r2SCAN meta-GGA gives La2Pd4AuGa3 (space group P-4m2) a second-order elastic constant C11 of 113 GPa, a second-order elastic constant C12 of 89.5 GPa, a second-order elastic constant C13 of 111 GPa, a second-order elastic constant C33 of 123 GPa, a second-order elastic constant C44 of 21.9 GPa and a second-order elastic constant C66 of 6.3 GPa.
r2SCAN meta-GGA predicts that Cr6C2N (space group P-31m, trigonal) has a second-order elastic constant C11 of 337 GPa, a second-order elastic constant C12 of 73.5 GPa, a second-order elastic constant C13 of 83.9 GPa, a second-order elastic constant C33 of 314 GPa, a second-order elastic constant C44 of 136 GPa and a second-order elastic constant C15 of 4.6 GPa.
r2SCAN meta-GGA predicts that La4Cu3Zn (space group Pmm2, orthorhombic) has a second-order elastic constant C11 of 67.9 GPa, a second-order elastic constant C12 of 37.3 GPa, a second-order elastic constant C13 of 48.8 GPa, a second-order elastic constant C22 of 76.0 GPa, a second-order elastic constant C23 of 35.5 GPa and a second-order elastic constant C33 of 76.7 GPa.
r2SCAN meta-GGA predicts that PtBe5 (space group F-43m) has a second-order elastic constant C11 of 418 GPa, a second-order elastic constant C12 of 52.1 GPa and a second-order elastic constant C44 of 170 GPa.
r2SCAN meta-GGA gives Ir2CuGa2 (space group P4/mbm, tetragonal) (remark: elastically unstable) a second-order elastic constant C11 of 187 GPa, a second-order elastic constant C12 of 263 GPa, a second-order elastic constant C13 of 146 GPa, a second-order elastic constant C33 of 321 GPa, a second-order elastic constant C44 of 93.7 GPa and a second-order elastic constant C66 of 36.4 GPa.
r2SCAN meta-GGA predicts that Y4Pt3Si (space group Pmm2, orthorhombic) has a second-order elastic constant C44 of 41.9 GPa, a second-order elastic constant C55 of 19.2 GPa and a second-order elastic constant C66 of 48.6 GPa.
r2SCAN meta-GGA gives Rb3GaF6 (space group P-1, triclinic) a second-order elastic constant C24 of -1.0 GPa, a second-order elastic constant C25 of -3.7 GPa, a second-order elastic constant C26 of -6.2 GPa, a second-order elastic constant C34 of -7.5 GPa, a second-order elastic constant C35 of -4.6 GPa and a second-order elastic constant C36 of -1.9 GPa.
r2SCAN meta-GGA predicts that La2YNi2B2N3 (space group I4/mmm) has a second-order elastic constant C11 of 244 GPa, a second-order elastic constant C12 of 115 GPa, a second-order elastic constant C13 of 133 GPa, a second-order elastic constant C33 of 185 GPa, a second-order elastic constant C44 of 92.4 GPa and a second-order elastic constant C66 of 102 GPa.
r²SCAN+U predicts that bismuth cobaltite (space group Pnma, orthorhombic) has a second-order elastic constant C44 of 54.5 GPa, a second-order elastic constant C55 of 68.9 GPa and a second-order elastic constant C66 of 98.5 GPa.
r²SCAN+rVV10 gives Y6Sn2TeSe3 (space group C2/m, monoclinic) a second-order elastic constant C46 of -11.3 GPa.
r2SCAN meta-GGA gives KSr(BH4)3 (space group Pna2_1, orthorhombic) a second-order elastic constant C11 of 27.5 GPa, a second-order elastic constant C12 of 6.9 GPa, a second-order elastic constant C13 of 9.3 GPa, a second-order elastic constant C22 of 22.3 GPa, a second-order elastic constant C23 of 9.9 GPa and a second-order elastic constant C33 of 29.0 GPa.
r2SCAN meta-GGA predicts that NiPtCuIn (space group F-43m, cubic) (remark: elastically unstable) has a second-order elastic constant C11 of 130 GPa, a second-order elastic constant C12 of 193 GPa and a second-order elastic constant C44 of 70.5 GPa.
r2SCAN meta-GGA gives Zr2Rh3Si (space group R-3m, rhombohedral) a second-order elastic constant C11 of 363 GPa, a second-order elastic constant C12 of 116 GPa, a second-order elastic constant C13 of 133 GPa, a second-order elastic constant C33 of 358 GPa, a second-order elastic constant C44 of 56.6 GPa and a second-order elastic constant C14 of 0.7 GPa.
r2SCAN meta-GGA gives Ti3Mn2Si3 (space group Cmcm, orthorhombic) a second-order elastic constant C11 of 166 GPa, a second-order elastic constant C12 of 89.8 GPa, a second-order elastic constant C13 of 88.2 GPa, a second-order elastic constant C22 of 206 GPa, a second-order elastic constant C23 of 80.4 GPa and a second-order elastic constant C33 of 260 GPa.
r2SCAN meta-GGA predicts that erbium oxyhydroxide (space group P2_1/m, monoclinic) has a second-order elastic constant C11 of 213 GPa, a second-order elastic constant C12 of 85.8 GPa, a second-order elastic constant C13 of 95.2 GPa, a second-order elastic constant C22 of 207 GPa, a second-order elastic constant C23 of 64.2 GPa and a second-order elastic constant C33 of 230 GPa.
r²SCAN+rVV10 gives AgTa2Te4 (space group Pm, monoclinic) a second-order elastic constant C44 of 20.1 GPa, a second-order elastic constant C55 of 14.8 GPa, a second-order elastic constant C66 of 46.8 GPa, a second-order elastic constant C15 of -1.1 GPa, a second-order elastic constant C25 of -4.4 GPa and a second-order elastic constant C35 of -7.6 GPa.